First-principles data

Nb2NSe2 (space group P63mc) by r2SCAN+rVV10 -> barrier height for layer gliding 1.37 meV/Å^2, sliding energy barrier (higher value if there are two interlayer gaps) 1.37 meV/Å^2
GaTe (space group Cmc21) by r2SCAN+D4 -> barrier height for layer gliding 1.08 meV/Å^2
TaSe2 (space group Ama2) by r2SCAN+rVV10 -> barrier height for layer gliding 0.27 meV/Å^2, sliding energy barrier (higher value if there are two interlayer gaps) 0.27 meV/Å^2
platinum disulphide (space group P-3m1, no. 164) by r2SCAN+D3 -> barrier height for layer gliding 4.38 meV/Å^2, sliding energy barrier (higher value if there are two interlayer gaps) 4.38 meV/Å^2
beta-divanadium pentoxide (space group P2₁/m, no. 11) by r2SCAN+D4 -> barrier height for layer gliding 11.09 meV/Å^2